When the Y-Cu-Ga compound Y₃Cu₂Ga₉ [Immm] (temperature: 300) is calculated with PET-OMAD, anharmonic (SCPH), on a structure that the potential relaxed and DFT didn't, the static frequency of the softest supercell mode at room temperature from SCPH with an MLIP is 28 cm⁻¹, the static ω of the softest cell-doubling phonon (T = 300 K, SCPH, ML potential) is 43 cm⁻¹, the lattice anharmonicity σ for thermal plus zero-point displacements at room temperature by SCPH with a machine-learning force field is 0.25, the SCPH phonon free energy at room temperature using a machine learning interatomic potential is -35.3 meV atom⁻¹, the onset temperature of phonon stability (SCPH, ML potential) is 0.0 K and the σ^A (300 K, SCPH, MLIP, no zero-point motion) is 0.25.